Calculated properties

Formula, Space group, System, Functional, Remark, Result
AlC3NS2Cl5, P-1, -, r2SCAN+rVV10, -, formation energy relative to the convex hull 92 meV atom⁻¹; cohesive energy 4.32 eV/atom; mass density 2.04 g/cc
amorphous Hf0.8Sc0.2O1.38N0.35 on GaN, -, -, r2SCAN with hybrid band edges, a learned potential made the glass; this method failed a lab check: barrier for electrons, conduction band offset of the insulator with respect to the semiconductor 1.147 eV
Ti2MoAl3, Cmmm, -, optB88-vdW, doubtful: it includes the strain energy of another functional's geometry, formation energy from the elements -0.34 eV/atom
hexagonal Pb3MnCa5, P6_3/mcm, -, r2SCAN, -, V/N 29.4 Å3/atom
(001) orthorhombic Pd2Na4O surface, Pmma, -, r2SCAN, -, work function φ 3.40 eV
orthorhombic CdPtSr, Pnma, -, r2SCAN, -, elastic tensor component C44 38.6 GPa; elastic tensor component C55 23.5 GPa; elastic tensor component C66 28.6 GPa
orthorhombic Ni2Ca3P3, Cmcm, -, r2SCAN, -, average imaginary part of the interband relative permittivity (800–2500 nm) 11
cubic Ni2CuO4, Fd-3m, -, r2SCAN, -, highest magnetic moment on any atom 0.82 Bohr magnetons; saturation magnetisation μ_0M_s 0.17 T; abs(P(EF)) 100 %
monoclinic Ga2La3Si4, C2/m, -, r2SCAN, -, rigidity modulus 45.2 GPa; E-modulus 113 GPa; Poisson ratio 0.26; mass density 5.52 g/cc; incompressibility K 74.3 GPa; universal anisotropic index 1.1
monoclinic CrCoTe4, P2/m, -, r2SCAN+rVV10, -, cobalt electric field gradient (Vzz) 1.33 ×10²¹ V/m²; Co-site field-gradient asymmetry parameter 0.29; Co quadrupolar coupling constant CQ (absolute value) 13.5 MHz; frequency of the uppermost Co NQR line 2.88 MHz; chromium electric field gradient (Vzz) -0.36 ×10²¹ V/m²; Cr-site field-gradient asymmetry parameter 0.01
zinc orthostannate (010) (Imma) [spinel (110)] on top of calcium selenide (100) (Fm-3m), -, -, r2SCAN+rVV10, -, work of separation per unit area 1.11 J/m^2; d_min (film–substrate) 2.23 Å; interfacial dipole shift 0.47 eV
monoclinic TiMgKCl6, C2/c, calculated at 300 K, r2SCAN+U+rVV10, -, "a-axis phonon thermal conductivity κph 1.3 W/(m K); κL,b 1.2 W/(m K); κL,c 0.57 W/(m K)"